Computed values

Calculations on ordered AgZn$_{2}$Al$_{0.5}$Ga$_{0.5}$O$_{4}$ (Amm2) with hybrid DFT (HSE06) yield an average distance from Ga to its 4 nearest neighbors of 1.847 angstrom.